Crystal  Space group  Method  Highest principal long-wave refractive index  Energy of the single oscillator that stands for its dispersion [eV]
MgBeGeB5  Cmce  r²SCAN with the gap of HSE06, with independent particles  3.14  5.1